Computed values

Q: What does r2SCAN with HSE06 band edges give for Cu vacancy in Cu2CdSiSeS3 (space group Cm) (in the growth that favours it most)?
A: The E_f(q = 0, E_F = E_VBM) is 1.19 eV and the E_f(q = -1, E_F = E_VBM) is 1.31 eV.

Task: estimate the r2SCAN with HSE06 band edges result for an Al vacancy defect in silver copper aluminum selenide (AgCuAl2Se4) (space group I-42m, no. 121) (at the chemical potential limit most favorable to the defect) (remark: further charges may be stable).
Answer: E_f(q = -3, E_F = E_VBM) 4.32 eV

Q: What does r2SCAN+rVV10 with HSE06 band edges give for a Mg vacancy defect in MgCd2Se2S (space group Cmc21, no. 36) (at the chemical potential limit most favorable to the defect)?
A: The E_f(q = +4, E_F = E_VBM) is 1.38 eV, the E_f(q = +3, E_F = E_VBM) is 1.00 eV, the E_f(q = +2, E_F = E_VBM) is 0.81 eV, the E_f(q = +1, E_F = E_VBM) is 1.79 eV, the E_f(q = 0, E_F = E_VBM) is 2.23 eV and the E_f(q = -1, E_F = E_VBM) is 2.95 eV.

Task: estimate the r2SCAN with HSE06 band edges result for an O dopant on a Se site in RuAsSe (space group P21, no. 4) (Wyckoff 2a (0.16, 0.37, 0.57), at the chemical potential limit that most favors the defect).
Answer: E_f(q = +2, E_F = E_VBM) 1.84 eV, E_f(q = +1, E_F = E_VBM) 1.54 eV, E_f(q = 0, E_F = E_VBM) 1.48 eV, E_f(q = -1, E_F = E_VBM) 2.76 eV and E_f(q = -2, E_F = E_VBM) 4.13 eV

Q: What does r2SCAN with HSE06 band edges give for a Ga interstitial in ordered In0.5Ga1.5O3 (space group Cm, no. 8) (at the chemical potential limit most favorable to the defect) (remark: further charges may be stable; The perfect crystal gains by a distortion that a defect or a carrier set off in another calculation, so it is probably unstable at 0 K, and these numbers are for the undistorted form)?
A: The E_f(q = +3, E_F = E_VBM) is -7.56 eV, the E_f(q = +2, E_F = E_VBM) is -4.38 eV and the E_f(q = 0, E_F = E_VBM) is 2.22 eV.

Q: What does r2SCAN with HSE06 band edges give for an O vacancy defect in calcium aluminum oxide (CaAl2O4) (space group P21/m, no. 11) (2e (0.64, 0.25, 0.07), under optimal growth conditions for forming this defect) (remark: further charges may be stable)?
A: The E_f(q = +2, E_F = E_VBM) is -6.04 eV, the E_f(q = +1, E_F = E_VBM) is -2.45 eV and the E_f(q = 0, E_F = E_VBM) is 1.76 eV.

Task: estimate the r2SCAN with HSE06 band edges result for a H interstitial in Hg2P2O7·2H2O (space group P-1, no. 2) (in equilibrium with the host's decomposition products).
Answer: E_f(q = 0, E_F = E_VBM) 2.16 eV and E_f(q = -1, E_F = E_VBM) 4.94 eV

Q: What does r2SCAN+rVV10 with HSE06 band edges give for a N dopant on a Se site in HgIn4As4Se (space group R3m, no. 160) (at the chemical potential limit most favorable to the defect)?
A: The E_f(q = +1, E_F = E_VBM) is 4.32 eV, the E_f(q = 0, E_F = E_VBM) is 3.59 eV and the E_f(q = -1, E_F = E_VBM) is 3.62 eV.

Task: estimate the r2SCAN with HSE06 band edges result for a Sc dopant on a Zr site in polar orthorhombic ZrO2 (at the chemical potential limit most favorable to the defect) (remark: further charges may be stable).
Answer: E_f(q = -1, E_F = E_VBM) 2.60 eV

Task: estimate the r2SCAN with HSE06 band edges result for a Li dopant on a Ca site in CaH2P2O7 (space group C2/c, no. 15) (at the chemical potential limit most favorable to the defect) (remark: further charges may be stable).
Answer: E_f(q = 0, E_F = E_VBM) 1.13 eV and E_f(q = -1, E_F = E_VBM) 3.67 eV

Q: What does r2SCAN with HSE06 band edges give for a Si dopant on an Al site in Sr6Al7O16F (space group I-42d, no. 122) (16e (0.02, 0.73, 0.39), under optimal growth conditions for forming this defect)?
A: The E_f(q = +1, E_F = E_VBM) is -3.35 eV, the E_f(q = 0, E_F = E_VBM) is 1.82 eV and the E_f(q = -1, E_F = E_VBM) is 7.29 eV.

Task: estimate the r2SCAN with HSE06 band edges result for interstitial H in KSnO(PO4) (space group Pna21, no. 33) (at the chemical potential limit most favorable to the defect).
Answer: E_f(q = +1, E_F = E_VBM) -2.38 eV and E_f(q = -1, E_F = E_VBM) 6.15 eV

Q: What does r2SCAN+rVV10 with HSE06 band edges give for interstitial Bi in BiSb3Te6 (space group Cm) (in the growth that favours it most) (remark: further charges may be stable)?
A: The E_f(q = +3, E_F = E_VBM) is 1.15 eV, the E_f(q = +1, E_F = E_VBM) is 2.03 eV and the E_f(q = -1, E_F = E_VBM) is 2.93 eV.

Task: estimate the r2SCAN with HSE06 band edges result for Si vacancy in InSiP3 (space group Pnma) (in the growth that favours it most) (remark: further charges may be stable).
Answer: E_f(q = 0, E_F = E_VBM) 1.33 eV and E_f(q = -2, E_F = E_VBM) 2.79 eV

Q: What does r2SCAN with HSE06 band edges give for a Si dopant on a Ga site in ordered Ga0.5Al0.5P (space group I-42d, no. 122) (at the chemical potential limit most favorable to the defect)?
A: The E_f(q = +1, E_F = E_VBM) is -1.10 eV, the E_f(q = 0, E_F = E_VBM) is 1.14 eV and the E_f(q = -1, E_F = E_VBM) is 3.73 eV.

Q: What does r2SCAN with HSE06 band edges give for a Ga dopant on a Li site in ferroelectric LiNbO3 (at the chemical potential limit most favorable to the defect) (remark: further charges may be stable)?
A: The E_f(q = +2, E_F = E_VBM) is -7.49 eV and the E_f(q = +1, E_F = E_VBM) is -3.06 eV.